Calculated properties

1. hexagonal GaNiTa (P63/mmc): DFT (r2SCAN) ρ 12.16 g/cm^3, E_hull (compound itself excluded from the hull) 78 meV per atom, E_coh per atom 5.47 eV/atom, DOS at E_F 0.84 per eV per atom
2. BAs(110) covered by cubic ZnS(110): r2SCAN+rVV10 with HSE06 band edges barrier height for holes going from ZnS to BAs -1.63 eV, barrier height for electrons going from BAs to ZnS 0.0161 eV